DFT results

NiCo (#59) by r2SCAN + SOC => dimensionless magnetic hardness (κ) 0.42, theoretical maximum energy product 367 kJ/m³, spin magnetisation 1.42 T [observed: Co0.5Ni0.5 (alloy, fcc, Fm-3m): saturation moment per atom 1.173 μB (298 K)]